| Formula | Space group | Functional | Result |
|---|---|---|---|
| In2AlO4 | P-1 | r²SCAN | unit-cell volume (28 atoms) 353.6 Å³ |
| monoclinic KTa₂RuSe₃ | P2₁/m, No. 11 | vdW-DF3-opt2 | unit-cell volume (14 atoms) 320.5 Å³ |
| Cr2AmF12 | P-1 | r2SCAN+U+rVV10 | unit-cell volume (Z = 1) 194.1 Å³ |
| Co3Al | Fm-3m | r²SCAN | unit-cell volume 181.0 Å³; number of formula units Z 4 |
| tetragonal YMn₄Al₈ | I4/mmm, No. 139 | r²SCAN | unit-cell volume (Z = 2) 402.2 Å³ |
| orthorhombic Sr₂MgO₂(SO₄) | Pmma, No. 51 | r²SCAN | unit-cell volume (Z = 2) 259.4 Å³; volume per atom 12.97 Å³ |
| tetragonal ordered CdTe₀.₅S₀.₅ | P4̄m2, No. 115 | BLYP | unit-cell volume 131.6 Å³; number of atoms in the cell 4 |
| CsCl-type KCl | - | r2SCAN+rVV10 | unit-cell volume 52.00 Å³; number of formula units Z 1 |